Calculated properties

crystal, symmetry, method, n(589 nm) nearly ⊥ bc, RI at 589 nm (3° from the c axis), refractive index along the b axis at 589 nm
PbPrO2Cl, "P21/m, monoclinic", r2SCAN shifted to the HSE06 gap, 2.01, 2.07, 2.08